{"compound": "PNF₂", "space_group": "#36", "system": "F 1s, reference: LiF, in space group 225", "method": "DFT (r2SCAN)", "binding energy shift [eV]": 3.86, "initial state part of the shift [eV]": 4.14, "screening part of the shift [eV]": -0.28}
{"compound": "CuNbO₃F", "space_group": "#2", "system": "F 1s, reference: LiF, in space group 225", "method": "DFT (r2SCAN)", "binding energy shift [eV]": 1.09, "initial state part of the shift [eV]": 2.96, "screening part of the shift [eV]": -1.87}